We ran HSEsol on orthorhombic AcRb2Br5 [Pnma, #62] and found that its computed smallest direct gap is 5.56 eV, its bandgap calculated with spin–orbit coupling (SOC) is 5.38 eV, its crystallographic density Dx is 4.65 g/cc and its E_compound − E_competing phases is -23 meV/atom.
When trigonal VMgO2 [P-3m1, #164] is calculated with r2SCAN+rVV10, the computed smallest direct gap is 1.69 eV.
We ran HSE06 on CaIn2Se4 [R-3m] and found that its computed smallest direct gap is 0.88 eV, its crystallographic density Dx is 4.52 g/cc and its E_compound − E_competing phases is 23 meV/atom.
When tetragonal Sr2CsBrCl4 [I4/mcm, #140] is calculated with HSE06, the computed smallest direct gap is 6.34 eV.
When monoclinic TaAcO4 [C2/c, #15] is calculated with HSE06, the computed smallest direct gap is 6.29 eV.
We ran rev-vdW-DF2 on orthorhombic AuNaTe [Pmma, #51] and found that its computed smallest direct gap is 1.19 eV.
We ran HSE06 on hexagonal ZnMgS2 [P6_3mc, #186] and found that its computed smallest direct gap is 3.30 eV.
We ran r2SCAN+rVV10 on triclinic TaMnO4 [P-1, #2] and found that its computed smallest direct gap is 1.15 eV.
We ran HSE06 on cubic BaNaH3 [Pm-3m, #221] and found that its computed smallest direct gap is 3.70 eV.
We ran r2SCAN+rVV10 on tetragonal TlKCl4 [I-4, #82] and found that its computed smallest direct gap is 2.67 eV.
When monoclinic SbO5P [C2/c, #15] is calculated with PBE, the computed smallest direct gap is 2.56 eV.
When tetragonal MnBa2F6 [I4/mmm, #139] is calculated with r2SCAN+U, the computed smallest direct gap is 4.24 eV.
When MoBr2F [Pmmn] is calculated with r2SCAN+rVV10, the computed smallest direct gap is 1.96 eV.
Experiment gives SrMoO4 (I41/a) a density of 4.662 g/cm³ (298 K). When tetragonal strontium molybdate is calculated with r2SCANh, the computed smallest direct gap is 5.08 eV and the crystallographic density Dx is 4.72 g/cc.
We ran HSE06 on SnF3 [Fm-3m] and found that its computed smallest direct gap is 4.69 eV.
We ran HSE06 on TlGeIO6 [P312] and found that its computed smallest direct gap is 3.23 eV.
We ran HSE06 on hexagonal Y2TlCsTe4 [P6_3/mmc, #194] and found that its computed smallest direct gap is 2.38 eV.
When Hg3O2Cl2 [P21/c] is calculated with HSE06, the computed smallest direct gap is 1.33 eV.
We ran r2SCAN on tetragonal CdNa2SiS4 [I-4, #82] and found that its computed smallest direct gap is 3.54 eV.
Experiment gives Si3N4 (c (cubic), Fd-3m) a band gap of 4.8 eV. We ran r2SCAN on willemite-II silicon nitride [I-43d, #220] and found that its computed smallest direct gap is 4.91 eV.
When Ge2RuI6 [R-3] is calculated with HSE06, the computed smallest direct gap is 2.12 eV.
When cubic OsBa2H6 [Fm-3m, #225] is calculated with r2SCAN+rVV10, the computed smallest direct gap is 2.51 eV.
When rhombohedral CIPSe [R3, #146] is calculated with HSE06+D3, the computed smallest direct gap is 1.98 eV and the crystallographic density Dx is 5.24 g/cc.
We ran HSE06 on orthorhombic CdScCsPo3 [Cmcm, #63] and found that its computed smallest direct gap is 1.45 eV.
When Rb2Pt [Fm-3m] is calculated with r2SCAN+rVV10, the computed smallest direct gap is 1.80 eV.
We ran HSE06 on tetragonal Sr2CsCl5 [I-4m2, #119] and found that its computed smallest direct gap is 5.16 eV.
When LuCdCCl [P-3m1] is calculated with r2SCAN+rVV10, the computed smallest direct gap is 1.65 eV.
When BiF3 [Pnma] is calculated with HSE06, the computed smallest direct gap is 6.93 eV.
We ran r2SCAN+rVV10 on cubic selenium tetrachloride [Fd-3m, #227] and found that its computed smallest direct gap is 2.12 eV.
In the lab, KSb (P21/c) shows a band gap of 0.9 eV and a density of 3.52 g/cm³ (X-ray). When orthorhombic KSb [C222_1, #20] is calculated with HSEsol, the computed smallest direct gap is 1.04 eV and the crystallographic density Dx is 3.41 g/cc.
Experiment gives GaSbO4 (tetragonal, P42/mnm) a density of 6.57 g/cm³. We ran HSE06 on tetragonal gallium antimonate [I4_1md, #109] and found that its computed smallest direct gap is 2.94 eV, its crystallographic density Dx is 6.60 g/cc and its E_compound − E_competing phases is -102 meV/atom.
When Na2InAlTe4 [I-4] is calculated with r2SCAN, the computed smallest direct gap is 2.23 eV.